Simulation summary

* monoclinic Sr₂Ca₂Ga₃ (C2/m, no. 12): r2SCAN ΔE_hull 82 meV/atom, atomisation energy per atom 2.71 eV per atom, total density of states (TDOS) at EF 0.59 per eV per atom, bare Sommerfeld coefficient 9.73 mJ/(mol K²), density ρ 3.59 g/cc
* low-temperature V₃O₅: r2SCAN+U vibrational entropy S_vib at T = 50 K 3.2 J/(mol K), vibrational entropy S_vib at T = 100 K 18.4 J/(mol K), vibrational entropy S_vib at T = 200 K 71.2 J/(mol K), vibrational entropy S_vib at T = 298 K 123.2 J/(mol K), vibrational entropy S_vib at T = 600 K 240.8 J/(mol K), vibrational entropy S_vib at T = 1000 K 337.6 J/(mol K); vs experiment: standard entropy 163 J/(mol K) (298 K)
* tetragonal NbRhPd₂ (P4/mmm, no. 123): r2SCAN ΔE_hull 44 meV/atom, atomisation energy per atom 5.46 eV per atom, total density of states (TDOS) at EF 0.28 per eV per atom, bare Sommerfeld coefficient 2.68 mJ/(mol K²), density ρ 11.31 g/cc
* orthorhombic SrAuGa₂Ge (Imm2, no. 44): r2SCAN ΔE_hull 25 meV/atom, atomisation energy per atom 3.48 eV per atom, total density of states (TDOS) at EF 0.32 per eV per atom, bare Sommerfeld coefficient 3.75 mJ/(mol K²), density ρ 7.70 g/cc, DFT+SOC formation energy -0.542 eV per atom
* amorphous germanium-arsenic-antimony-sulfur (16 at.% Ge, 6 at.% As, 10 at.% Sb and 68 at.% S): r2SCAN+rVV10 (remark: a learned potential made the glass) vibrational entropy at room temperature 3.94 k_B per atom, ZPVE 39.8 meV/atom
* Sc10Bi3Sb3 (P-62m): r2SCAN ΔE_hull 21 meV/atom, atomisation energy per atom 4.24 eV per atom, total density of states (TDOS) at EF 0.59 per eV per atom, bare Sommerfeld coefficient 22.4 mJ/(mol K²), density ρ 6.35 g/cc, DFT+SOC formation energy -0.804 eV per atom
* orthorhombic Ag₂AlF₅ (Immm, no. 71): r2SCAN vibrational entropy S_vib at T = 50 K 28.8 J/(mol K), vibrational entropy S_vib at T = 100 K 76.8 J/(mol K), vibrational entropy S_vib at T = 200 K 158.4 J/(mol K), vibrational entropy S_vib at T = 298 K 220.8 J/(mol K), vibrational entropy S_vib at T = 600 K 347.2 J/(mol K), vibrational entropy S_vib at T = 1000 K 445.6 J/(mol K)
* orthorhombic Ba₅SSe₄ (Immm, no. 71): r2SCAN lowest optical phonon frequency at Γ (imaginary shown as negative) 51.62 cm⁻¹, coefficient of linear expansion at room temperature averaged over the three principal axes 13.16 ppm/K, thermodynamic Grüneisen parameter γth at room temperature 1.400, CP(T = 300 K) 248.0 J/(mol K), entropy (298.15 K) 447.4 J/(mol K)
* CoNi2Cu (R3m): r2SCAN ΔE_hull 62 meV/atom, atomisation energy per atom 4.43 eV per atom, total density of states (TDOS) at EF 0.90 per eV per atom, bare Sommerfeld coefficient 8.48 mJ/(mol K²), density ρ 9.23 g/cc
* tetragonal BaAg₂F₈ (I-4, no. 82): r2SCAN vibrational entropy S_vib at T = 50 K 55 J/(mol K), vibrational entropy S_vib at T = 100 K 131 J/(mol K), vibrational entropy S_vib at T = 200 K 251 J/(mol K), vibrational entropy S_vib at T = 298 K 340 J/(mol K), vibrational entropy S_vib at T = 600 K 515 J/(mol K), vibrational entropy S_vib at T = 1000 K 651 J/(mol K)
* PtPb: r2SCAN excess volume relative to the pure elements -3.88 %, formation enthalpy -59.0 kJ/mol, energy with respect to the most stable combination of other phases -30 kJ/mol, elastic modulus 92.3 GPa, bulk modulus 107 GPa, modulus of rigidity 34 GPa
* rhombohedral YNi₄P₂ (R-3m, no. 166): r2SCAN ΔE_hull 80 meV/atom, atomisation energy per atom 5.00 eV per atom, total density of states (TDOS) at EF 0.60 per eV per atom, bare Sommerfeld coefficient 9.94 mJ/(mol K²), density ρ 6.94 g/cc
* orthorhombic V₁₁Co (Immm, no. 71): PBEsol+DMFT electronic heat capacity coefficient 42.64 mJ/(mol K²)
* tetragonal LaRhCuSn₂ (P4/nmm, no. 129): r2SCAN ΔE_hull 11 meV/atom, atomisation energy per atom 4.62 eV per atom, total density of states (TDOS) at EF 0.49 per eV per atom, bare Sommerfeld coefficient 5.75 mJ/(mol K²), density ρ 8.26 g/cc, DFT+SOC formation energy -0.663 eV per atom
* monoclinic CaInF₅ (C2/c, no. 15): r2SCAN heat capacity at constant volume (50 K) 39.9 J/(mol K), heat capacity at constant volume (100 K) 86.1 J/(mol K), heat capacity at constant volume (200 K) 131.6 J/(mol K), heat capacity at constant volume (298 K) 151.2 J/(mol K), heat capacity at constant volume (600 K) 168.0 J/(mol K), heat capacity at constant volume (1000 K) 172.2 J/(mol K)
* orthorhombic La₂MgBi₅ (Cmmm, no. 65): r2SCAN+rVV10 ΔE_hull 74 meV/atom, atomisation energy per atom 3.54 eV per atom, total density of states (TDOS) at EF 0.49 per eV per atom, bare Sommerfeld coefficient 9.20 mJ/(mol K²), density ρ 9.30 g/cc, DFT+SOC formation energy -0.664 eV per atom
* Sr2MnSi2O7 (P-421m): r2SCAN+U vibrational entropy S_vib at T = 50 K 20 J/(mol K), vibrational entropy S_vib at T = 100 K 72 J/(mol K), vibrational entropy S_vib at T = 200 K 167 J/(mol K), vibrational entropy S_vib at T = 298 K 245 J/(mol K), vibrational entropy S_vib at T = 600 K 415 J/(mol K), vibrational entropy S_vib at T = 1000 K 558 J/(mol K)
* orthorhombic LaPd₄Sb (Cmmm, no. 65): r2SCAN ΔE_hull 0.0 meV/atom, atomisation energy per atom 4.60 eV per atom, total density of states (TDOS) at EF 0.45 per eV per atom, bare Sommerfeld coefficient 6.30 mJ/(mol K²), density ρ 9.75 g/cc, DFT+SOC formation energy -0.783 eV per atom
* orthorhombic CaZnO₂ (Pnma, no. 62): r2SCAN heat capacity at constant volume (50 K) 12.0 J/(mol K), heat capacity at constant volume (100 K) 36.8 J/(mol K), heat capacity at constant volume (200 K) 69.2 J/(mol K), heat capacity at constant volume (298 K) 82.8 J/(mol K), heat capacity at constant volume (600 K) 94.8 J/(mol K), heat capacity at constant volume (1000 K) 98.0 J/(mol K)
* orthorhombic Mo₂C: r2SCAN ΔE_hull 0.0 meV/atom, atomisation energy per atom 6.42 eV per atom, total density of states (TDOS) at EF 0.51 per eV per atom, bare Sommerfeld coefficient 3.63 mJ/(mol K²), density ρ 9.09 g/cc; vs experiment: Sommerfeld coefficient 6.81 mJ/(mol K²) (alpha-Mo2C, orthorhombic, polycrystal, nominal composition Mo0.65C0.35, calorimetry), density 9.18 g/cm³ (β, orthorhombic); Mo2C (β, hexagonal, P63/mmc): cohesive energy 7.18 eV per atom (atomization energy from thermochemical data at 298 K)
* tetragonal VNi₉Si₂ (P4/mmm, no. 123): r2SCAN ΔE_hull 8 meV/atom, atomisation energy per atom 5.01 eV per atom, total density of states (TDOS) at EF 0.39 per eV per atom, bare Sommerfeld coefficient 11.0 mJ/(mol K²), density ρ 8.33 g/cc
* monoclinic YGe₂ (Cm, no. 8): r2SCAN ΔE_hull 79 meV/atom, atomisation energy per atom 4.57 eV per atom, total density of states (TDOS) at EF 0.16 per eV per atom, bare Sommerfeld coefficient 1.14 mJ/(mol K²), density ρ 5.96 g/cc
* RuCo2NiAl2 (P3m1): PBEsol+DMFT electronic heat capacity coefficient 33.522 mJ/(mol K²)
* rhombohedral NdFe₃(BO₃)₄ (R32, no. 155): r2SCAN+U vibrational entropy S_vib at T = 50 K 18 J/(mol K), vibrational entropy S_vib at T = 100 K 68 J/(mol K), vibrational entropy S_vib at T = 200 K 192 J/(mol K), vibrational entropy S_vib at T = 298 K 304 J/(mol K), vibrational entropy S_vib at T = 600 K 566 J/(mol K), vibrational entropy S_vib at T = 1000 K 794 J/(mol K)
* ZnIn2SnP4 (I-42m): r2SCAN vibrational entropy S_vib at T = 50 K 30.4 J/(mol K), vibrational entropy S_vib at T = 100 K 83.2 J/(mol K), vibrational entropy S_vib at T = 200 K 176.0 J/(mol K), vibrational entropy S_vib at T = 298 K 244.0 J/(mol K), vibrational entropy S_vib at T = 600 K 376.0 J/(mol K), vibrational entropy S_vib at T = 1000 K 476.0 J/(mol K)
* orthorhombic Sr₃Ag₂Sb₃ (Cmcm, no. 63): r2SCAN+rVV10 ΔE_hull 95 meV/atom, atomisation energy per atom 3.42 eV per atom, total density of states (TDOS) at EF 0.28 per eV per atom, bare Sommerfeld coefficient 5.20 mJ/(mol K²), density ρ 6.04 g/cc, DFT+SOC formation energy -0.849 eV per atom
* tetragonal Ca₂Rh (I4/mcm, no. 140): PBEsol+DMFT electronic heat capacity coefficient 4.164 mJ/(mol K²)
* Ti6Bi2P (P-62m), (10-10) surface, 12.5 Å film: PBEsol+DMFT electronic heat capacity coefficient 19.350 mJ/(mol K²)
* trigonal Sr₃Mg₂In (P-3m1, no. 164): r2SCAN ΔE_hull 46 meV/atom, atomisation energy per atom 2.10 eV per atom, total density of states (TDOS) at EF 0.65 per eV per atom, bare Sommerfeld coefficient 9.24 mJ/(mol K²), density ρ 3.35 g/cc
* orthorhombic Sc₃PtC₄ (Immm, no. 71): r2SCAN ΔE_hull 70 meV/atom, atomisation energy per atom 6.61 eV per atom, total density of states (TDOS) at EF 0.17 per eV per atom, bare Sommerfeld coefficient 3.20 mJ/(mol K²), density ρ 6.67 g/cc, DFT+SOC formation energy -0.582 eV per atom
* WRhO4 (Cmmm), on the lattice of WCrO4: PBEsol+DMFT electronic heat capacity coefficient 3.246 mJ/(mol K²)
* tetragonal Pt₅AgP (P4/mmm, no. 123): r2SCAN ΔE_hull 22 meV/atom, atomisation energy per atom 5.17 eV per atom, total density of states (TDOS) at EF 0.72 per eV per atom, bare Sommerfeld coefficient 11.90 mJ/(mol K²), density ρ 17.04 g/cc, DFT+SOC formation energy -0.195 eV per atom